Calculated properties

DFT (r2SCAN) predicts that CsLuCl2Br2 (R3m) (at 2 GPa) has a lattice constant a of 4.987 Å, a lattice constant c of 26.31 Å, a density of 4.735 g/cm³, a mean distance to the nearest neighbour of 2.830 Å, a shortest distance from Lu to its first shell of neighbours of 2.550 Å and a longest distance from Lu to its first shell of neighbours of 2.934 Å.
DFT (r2SCAN) gives Cd2YAg (Imm2) a lattice constant a of 4.965 Å, a lattice constant b of 4.968 Å, a lattice constant c of 7.016 Å, a density of 8.091 g/cm³, a mean distance to the nearest neighbour of 3.038 Å and a mean distance from Cd to its 8 nearest neighbours of 3.040 Å.